Calculated properties

| Crystal | Space group | Theory | Result |
|---|---|---|---|
| NiAlAs | F-43m | r²SCAN | nearest-neighbour Ni–Al distance 2.43 Å; nearest-neighbour Ni–As distance 2.43 Å |
| NaTlAl2Cl8 | R-3, rhombohedral | r2SCAN+rVV10 | stiffness coefficient c15 0.7 GPa |